{"compound": "monoclinic Cs2SiSe3", "space_group": "C2/m, monoclinic", "method": "r²SCAN", "energy of formation [eV per atom]": -1.19}
{"compound": "tetragonal RbKSmNbO5", "space_group": "P4/nmm, tetragonal", "method": "r²SCAN", "energy of formation [eV per atom]": -2.86}
{"compound": "tetragonal EuMnSbF", "space_group": "P4/nmm, tetragonal", "method": "r²SCAN+rVV10", "energy of formation [eV per atom]": -2.02}
{"compound": "orthorhombic CeRh", "space_group": "Cmcm, orthorhombic", "method": "r²SCAN", "energy of formation [eV per atom]": -0.80}
{"compound": "Cu2GeS3", "space_group": "Cmc21", "measured": "Cu2GeS3 (Cc): formation enthalpy = -213.7 kJ/mol (298 K, EMF)", "method": "HSE06", "energy of formation [eV per atom]": -0.41}
{"compound": "tetragonal Mn4NiSiP4", "space_group": "I-42m, tetragonal", "method": "r²SCAN", "energy of formation [eV per atom]": -0.34}
{"compound": "MnNi5Cu3Zn", "space_group": "Cm", "method": "r²SCAN", "energy of formation [eV per atom]": -0.07}
{"compound": "CdIBr", "space_group": "P3m1", "method": "r²SCAN+rVV10", "energy of formation [eV per atom]": -0.86}
{"compound": "tetragonal Pb3Ti2O7", "space_group": "I4/mmm, tetragonal", "method": "PBEsol", "energy of formation [eV per atom]": -2.13}
{"compound": "trigonal Al3Nb6O11", "space_group": "P-3m1, trigonal", "method": "r²SCAN", "energy of formation [eV per atom]": -2.54}
{"compound": "monoclinic Ag5CuSn2", "space_group": "Pm, monoclinic", "method": "r²SCAN", "energy of formation [eV per atom]": 0.06}
{"compound": "hexagonal ScRhBi", "space_group": "P-62c, hexagonal", "method": "r²SCAN", "energy of formation [eV per atom]": -0.71}
{"compound": "orthorhombic iron(II) telluride", "space_group": "Cmme, orthorhombic", "method": "r²SCAN+U+rVV10", "energy of formation [eV per atom]": 0.00}
{"compound": "hexagonal RbV3Sb5", "space_group": "P6/mmm, hexagonal", "method": "r²SCAN+rVV10", "energy of formation [eV per atom]": -0.32}
{"compound": "AgNbO3", "space_group": "R-3c", "method": "r²SCAN", "energy of formation [eV per atom]": -2.07}
{"compound": "rhombohedral GaGeCl3", "space_group": "R-3, rhombohedral", "method": "optB86b-vdW", "energy of formation [eV per atom]": -0.92}
{"compound": "triclinic V7O12", "space_group": "P-1, triclinic", "method": "r²SCAN+U", "energy of formation [eV per atom]": -2.48}
{"compound": "tetragonal Ga2AlSbAs2", "space_group": "I-4m2, tetragonal", "method": "PBEsol", "energy of formation [eV per atom]": -0.26}
{"compound": "rhombohedral ScAl2CrO6", "space_group": "R3, rhombohedral", "method": "r²SCAN+U", "energy of formation [eV per atom]": -3.22}
{"compound": "cubic perovskite potassium germanium iodide", "method": "PET-OMat-S (machine-learned potential)", "energy of formation [eV per atom]": -0.85}
{"compound": "cubic caesium oxide", "space_group": "Fm-3m, cubic", "measured": "Cs2O (R-3m): formation enthalpy = -1.19 eV/atom (298 K)", "method": "r²SCAN+rVV10", "energy of formation [eV per atom]": -1.13}
{"compound": "tetragonal Hf2TaNi4", "space_group": "I4/mmm, tetragonal", "method": "r²SCAN", "energy of formation [eV per atom]": -0.27}
{"compound": "tetragonal NbRuRhGa", "space_group": "P4mm, tetragonal", "method": "vdW-DF2", "remark": "doubtful: it includes the strain energy of another functional's geometry", "energy of formation [eV per atom]": -0.23}
{"compound": "cubic BaLa3Bi4", "space_group": "Pm-3m, cubic", "method": "r²SCAN", "energy of formation [eV per atom]": -1.16}